Sc-Rh-Pb compound Sc$_{2}$Rh$_{3}$Pb$_{2}$ in I4/mmm
functional: DFT-r2SCAN
volume of the conventional unit cell (Z = 2): 274.1 Å³

PbGeSi6 in Cm
functional: DFT-PBEsol
unit cell volume: 357.2 Å³
number of atoms in the cell: 16

U-Mn-Al compound UMn$_{4}$Al$_{8}$ in I4/mmm
functional: DFT-r2SCAN
volume of the conventional unit cell (Z = 2): 405.1 Å³

HfTaNbZrO8 in Cmm2
functional: PET-OMat-S (machine-learned potential)
unit cell volume: 302.9 Å³
number of formula units Z: 2
volume per atom: 12.62 Å³

Pt-Pd-Sn compound PtPdSn in C2/m
functional: PET-OMat-S (machine-learned potential)
unit cell volume: 210.9 Å³
number of formula units Z: 4

Ga$_{2}$AlN$_{3}$ (gallium aluminum nitride) in I$\bar{4}$m2
functional: DFT (LDA)
unit cell volume: 133.2 Å³
number of atoms in the cell: 12

CdMg$_{5}$S$_{2}$Se$_{2}$Te$_{2}$ in P1
functional: DFT-r2SCAN
volume of the unit cell (12 atoms): 331.4 Å³

InAlP2 in P3m1
functional: PBEsol+D3(BJ)
unit cell volume: 90.29 Å³
number of formula units Z: 1

Ca-Pd-Pb compound CaPd$_{2}$Pb in Immm
functional: DFT-PBEsol
unit cell volume (Z = 2): 155.0 Å³
volume per atom: 19.37 Å³

Li$_{3}$Mn$_{2}$PuSe$_{6}$ (lithium manganese plutonium selenide) in C2/m
functional: DFT-r2SCAN
volume of the unit cell (24 atoms): 498.2 Å³
volume per atom: 20.76 Å³

CaAu$_{2}$Si$_{2}$ (calcium gold silicide) in Fmmm
functional: DFT-PBE
unit cell volume (20 atoms): 384.1 Å³
volume per atom: 19.21 Å³

BiTi$_{2}$O$_{6}$ (bismuth titanium oxide) in P$\bar{3}$1m
functional: DFT-r2SCAN
cell volume (Z = 2): 213.7 Å³
volume per atom: 11.87 Å³

Cs$_{2}$LaPrSe$_{4}$ (cesium lanthanum praseodymium selenide) in P2/m
functional: r2SCAN+rVV10
unit cell volume (8 atoms): 281.9 Å³

Pd-Au-In compound PdAu$_{4}$In in P$\bar{1}$
functional: HSEsol
unit cell volume: 101.8 Å³
number of formula units Z: 1
volume per atom: 16.96 Å³

LiSrAl$_{3}$N$_{4}$ (lithium strontium aluminum nitride) in P$\bar{1}$
functional: DFT-PBE
unit-cell volume: 422.3 Å³
number of atoms in the cell: 36
volume per atom: 11.73 Å³

GaCs$_{2}$H$_{4}$F in P4/mmm
functional: r2SCAN+D3(BJ)
unit cell volume (Z = 1): 160.1 Å³
volume per atom: 20.01 Å³

Sn$_{8}$Co$_{4}$Rh$_{4}$Sr$_{3}$Ba in I4mm
functional: DFT-PBEsol
unit-cell volume: 834.8 Å³
number of formula units Z: 2

K$_{4}$H$_{4}$O in Fmm2
functional: rev-vdW-DF2
cell volume V (36 atoms): 715.7 Å³
volume per atom: 19.88 Å³

Cd-Ni-Pt-Au compound Cd$_{6}$NiPtAu$_{4}$ in I4/mmm
functional: optB88-vdW
unit cell volume (Z = 2): 440.8 Å³

witherite (BaCO$_{3}$) in Pnma
functional: DFT-r2SCAN
volume of the unit cell: 305.2 Å³
number of formula units Z: 4

SrMgPt2Ga4 in Amm2
functional: DFT-r2SCAN
unit cell volume: 301.9 Å³
number of formula units Z: 2

Ti2NbAl2 in R-3m
functional: DFT-r2SCAN
cell volume (hexagonal axes, Z = 3): 256.6 Å³

Mn-Co-Sn compound Mn$_{3}$Co$_{4}$Sn in I4/mmm
functional: DFT-PBEsol
unit cell volume (16 atoms): 191.6 Å³

Pb$_{2}$Cd$_{2}$STe$_{3}$ in P3m1
functional: DFT-HSE06
unit cell volume: 304.9 Å³
number of formula units Z: 1

Pt$_{3}$Cd$_{3}$Ge$_{2}$ (platinum cadmium germanide) in Pmm2
functional: DFT-PBEsol
volume of the unit cell: 143.9 Å³
number of formula units Z: 1
volume per atom: 17.99 Å³

Rb$_{2}$TaMnF$_{6}$ (rubidium tantalum manganese fluoride) in Fm$\bar{3}$m
functional: DFT-PBEsol
conventional cell volume (Z = 4): 624.6 Å³

HgZnSe$_{2}$ (mercury zinc selenide) in Pmc2$_{1}$
functional: PET-OMAD-S (machine-learned potential)
volume of the conventional unit cell: 202.7 Å³
number of formula units Z: 2

BaZrS$_{3}$ (barium zirconium sulfide) in Cmmm
functional: DFT-PBEsol
volume of the unit cell: 491.1 Å³
number of atoms in the cell: 20

KCl (potassium chloride)
functional: PBEsol+D3(BJ)
volume of the conventional unit cell: 229.1 Å³
number of formula units Z: 4

Mo$_{3}$PdPtN (molybdenum palladium platinum nitride) in P2$_{1}$3
functional: DFT-r2SCAN
conventional cell volume: 319.7 Å³
number of atoms in the cell: 24

Fe-Ga compound Fe$_{5}$Ga in Cmmm
functional: MACE-MPA-0 (machine-learned potential)
unit cell volume (12 atoms): 146.0 Å³
volume per atom: 12.16 Å³

ordered Mg$_{0.25}$Cd$_{0.75}$Se in Amm2
functional: MACE-MPA-0+D3(BJ) (machine-learned potential)
cell volume V (16 atoms): 451.0 Å³
volume per atom: 28.19 Å³